DFT results

Task: estimate the hybrid DFT (HSE06) result for substitutional titanium on the aluminum site complexed with substitutional carbon on the aluminum site in corundum (aluminium oxide) (remark: C_Al–Ti_Al(0) has rearranged away from the named sites; C_Al–Ti_Al(-1) has rearranged away from the named sites).
Answer: (0/−1) thermodynamic transition level above the valence band edge 5.09 eV and (0/−1) thermodynamic transition level below the conduction band edge 3.01 eV